Al5PtMg [P4/mmm, tetragonal]
functional: MACE-MPA-0 (machine-learned potential)
C44: 39.18 GPa
Poisson's ratio (Voigt–Reuss–Hill average): 0.343
isotropic aggregate VP: 5.348 km/s
speed of sound (shear waves, polycrystal): 2.617 km/s
θD from the mean sound velocity: 337.2 K

Rh2CoAl3 [P4/mmm]
functional: PET-OMat-S (machine-learned potential)
C44: 113.9 GPa
Poisson's ratio (Voigt–Reuss–Hill average): 0.271
isotropic aggregate VP: 6.516 km/s
speed of sound (shear waves, polycrystal): 3.651 km/s
θD from the mean sound velocity: 515.8 K

W2RuPt [P4/mmm]
functional: PET-OMat-S (machine-learned potential)
C44: 189.8 GPa
Poisson's ratio (Voigt–Reuss–Hill average): 0.272
isotropic aggregate VP: 5.258 km/s
speed of sound (shear waves, polycrystal): 2.944 km/s
θD from the mean sound velocity: 393.7 K

VRu3 [Pm-3m]
functional: DFT-PBEsol
C44: 200.3 GPa
Poisson's ratio (Voigt–Reuss–Hill average): 0.285
isotropic aggregate VP: 6.769 km/s
speed of sound (shear waves, polycrystal): 3.711 km/s
θD from the mean sound velocity: 520.3 K